{"formula": "BaSr3Zn2", "sg": "P4mm", "case": "under uniaxial strain of +1% in the [001] direction", "xc": "r²SCAN", "volume [Å³ per atom]": 39}